DFT-LDA gives WSTe (#160) a unit cell volume (hexagonal axes, 9 atoms) of 182.1 Å³ and a volume per atom of 20.24 Å³.

DFT (PBEsol) predicts that Mg₂HgZnO₄ (#123) has a unit cell volume (8 atoms) of 89.43 Å³.

MACE-MPA-0 (machine-learned potential) predicts that CaLa₂Zn₆ (#191) has a unit cell volume (9 atoms) of 206.9 Å³.

r2SCAN+U+rVV10 predicts that Cs₂Mn₃Cl₈ (#12) has a unit cell volume of 783.9 Å³, a number of atoms in the cell of 26 and a volume per atom of 30.15 Å³.

CHGNet 0.3.0 (machine-learned potential) gives VNbSe₄ (#65) a unit cell volume of 270.0 Å³ and a number of atoms in the cell of 12.

hybrid DFT (HSE06) gives BiCd₂O₂(AsO₄) (#36) a unit cell volume (Z = 4) of 582.4 Å³.

DFT (PBE) predicts that B2 TiPd has a unit cell volume of 31.98 Å³ and a number of formula units Z of 1.

SevenNet-0 (machine-learned potential) predicts that HfN (P63/mmc) has a unit cell volume of 46.79 Å³ and a number of formula units Z of 2.

DFT (r2SCAN) gives Ti₃Te (#221) a unit cell volume (Z = 1) of 70.33 Å³.

DFT (PBEsol) predicts that TiTaNi5Pt (Pmm2) has a unit cell volume (Z = 1) of 98.14 Å³ and a volume per atom of 12.27 Å³.

DFT (r2SCAN) gives La₅YC₃Se₃ (#8) a unit cell volume of 579.0 Å³ and a number of atoms in the cell of 24.

optB88-vdW gives PbSn (#123) a unit cell volume of 66.77 Å³ and a number of formula units Z of 1.

DFT (r2SCAN) predicts that CaLaPt₄In₂ (#187) has a unit cell volume (Z = 1) of 169.4 Å³.

DFT (r2SCAN) predicts that Ni₅Si (#65) has a unit cell volume (12 atoms) of 125.9 Å³.

DFT (r2SCAN) predicts that ZrTi2Os3 (P4/mmm) has a unit cell volume (Z = 1) of 93.60 Å³.

DFT (r2SCAN) predicts that Zn₂PI (#156) has a unit cell volume (4 atoms) of 104.6 Å³ and a volume per atom of 26.16 Å³.